Calculated properties

r²SCAN+rVV10 predicts that C18H12N2NiS2 (space group P2_1/c, No. 14) has a net magnetic moment μ of 0.06 μ_B/atom. r2SCAN predicts that Sn5Si (space group Pm) has a net magnetic moment μ of 0.00 μ_B/atom. PBE+D3 gives siderite (FeCO3) (space group R-3c) (remark: D3 may have made this false; in its own antiferromagnetic order) a net magnetic moment μ of 0.00 μ_B/atom. r2SCAN gives MnFe5CoNi (space group Immm, No. 71) (-3% biaxial strain in the (001) plane) a net magnetic moment μ of 2.38 μ_B/atom. r²SCAN+rVV10 predicts that CeSCl (space group P2_1/c, No. 14) has a net magnetic moment μ of 0.33 μ_B/atom. r2SCAN predicts that V2Co2Ir2ZnAl (space group P-4m2, No. 115) has a net magnetic moment μ of 0.00 μ_B/atom. r2SCAN gives NiRh4Ir4 (space group I4/mmm, No. 139) a net magnetic moment μ of 0.00 μ_B/atom. r²SCAN+rVV10 gives Co3Al2Ge (space group Cmmm, No. 65) a net magnetic moment μ of 0.27 μ_B/atom. r²SCAN+rVV10 gives CsTlFe2O4 (space group P1, No. 1) a net magnetic moment μ of 0.00 μ_B/atom. r2SCAN predicts that CuCrTiS4 (space group Pnma, No. 62) has a net magnetic moment μ of 0.00 μ_B/atom. r²SCAN+U gives Pb4Fe3O8Cl (space group P4/mmm) a net magnetic moment μ of 0.00 μ_B/atom. HSE06 gives Mg2Ge2As3P (space group C2, No. 5) a net magnetic moment μ of 0.00 μ_B/atom. r2SCAN predicts that NaOsO4 (space group I4_1/a, No. 88) has a net magnetic moment μ of 0.00 μ_B/atom. PBEsol gives K3BaNb2Mo2O12 (space group Fdd2) a net magnetic moment μ of 0.00 μ_B/atom. r²SCAN+rVV10 predicts that EuOBr (space group P4/nmm, No. 129) has a net magnetic moment μ of 2.00 μ_B/atom. r²SCAN+rVV10 gives GeNbSbO5 (space group Cmcm, No. 63) a net magnetic moment μ of 0.00 μ_B/atom. r2SCAN predicts that LiNb6Sb4Te10 (space group I-43m, No. 217) has a net magnetic moment μ of 0.00 μ_B/atom. r2SCAN gives Dy5SiS5 (space group C2/m, No. 12) (remark: 4f moments left out) a net magnetic moment μ of 0.00 μ_B/atom. r²SCAN+U gives CaCuSiO4·H2O (space group P2_1/c, No. 14) a net magnetic moment μ of 0.00 μ_B/atom. r2SCAN gives Co8Cu (space group I4/mmm, No. 139) a net magnetic moment μ of 1.64 μ_B/atom. r²SCAN+rVV10 predicts that AgHg2BSe4 (space group I-4) has a net magnetic moment μ of 0.00 μ_B/atom. r2SCAN predicts that CaCo2ZnGe2 (space group P-3m1, No. 164) has a net magnetic moment μ of 0.22 μ_B/atom. r²SCAN+SOC gives WFe4 (space group I4/mmm, No. 139) a net magnetic moment μ of 1.81 μ_B/atom. LDA gives RuTeF (space group P3m1, No. 156) a net magnetic moment μ of 0.33 μ_B/atom. PBEsol predicts that Mn3Ir4Ga (space group Pmmm, No. 47) (-2.4% biaxial strain in the (001) plane, other dimensions held) (remark: doubtful) has a net magnetic moment μ of 0.42 μ_B/atom. r2SCAN predicts that Gd3InO6 (space group Cmc2_1, No. 36) has a net magnetic moment μ of 0.00 μ_B/atom. r2SCAN gives LiAs (space group P21/c) a net magnetic moment μ of 0.00 μ_B/atom. r2SCAN gives ScNi4Rh (space group F-43m) a net magnetic moment μ of 0.44 μ_B/atom. r²SCAN+rVV10 gives Ag2(SO4)F (space group C2) a net magnetic moment μ of 0.00 μ_B/atom. r2SCAN gives V4C3S (space group P6_3/mmc, No. 194) a net magnetic moment μ of 0.00 μ_B/atom. r²SCAN+rVV10 gives CuC6O6S2F4·6H2O (space group P-1) a net magnetic moment μ of 0.03 μ_B/atom. r²SCAN+rVV10 gives Sb2Po2Se (space group R-3m, No. 166) a net magnetic moment μ of 0.00 μ_B/atom.